DFT results

- Pd3Ni3GeSi2 [P-6, no. 174]: GGA-PBEsol bulk modulus 202 GPa
- Fm-3m LaSe(100) on I41md TaP(001): r2SCAN+rVV10 shortest distance across 2.62 Å, contact potential -2.17 eV
- Ni2RhInB [P4/mmm]: r²SCAN (remark: metallic, and in good metals electrons carry most of the heat) bulk over shear modulus 3.55, longitudinal sound speed 5.37 km/s, transverse sound speed 2.43 km/s, mean sound speed 2.74 km/s, Debye temperature 352 K, minimum lattice thermal conductivity 1.1 W/(m K)
- Ba8RhPt2In [P2/m]: r²SCAN permittivity at 633 nm (ε1) -4.8, permittivity at 633 nm (ε2) 12
- SrLa2In2 [P4/mbm]: r²SCAN magnetic moment 0.21 μB/atom
- BaCaAg [P21/c]: r²SCAN volume 38.1 Å³/atom
- TlNiBr3 [Pnma, no. 62]: r2SCAN+U+rVV10 field gradient Vzz (Tl) -5.85 ×10²¹ V/m², field gradient's asymmetry (Tl) 0.24, field gradient Vzz (Ni) -1.75 ×10²¹ V/m², field gradient's asymmetry (Ni) 0.05, quadrupole coupling size (Ni) 6.87 MHz, highest NQR line (Ni) 3.44 MHz
- Bi(NO3)(SeO3) [C2/c, no. 15]: r2SCAN+rVV10 bulk over shear modulus 1.99, longitudinal sound speed 3.37 km/s, transverse sound speed 1.85 km/s, mean sound speed 2.06 km/s, Debye temperature 257 K, minimum lattice thermal conductivity 0.69 W/(m K)